DFT results

Q: What does r2SCAN give for K3 O6 Sc1 (R-3c, No. 167)?
A: The magnetization M is 0.00 Bohr magnetons per atom.

Task: estimate the r2SCAN result for NiCrO3 (R-3).
Answer: magnetization M 0.00 Bohr magnetons per atom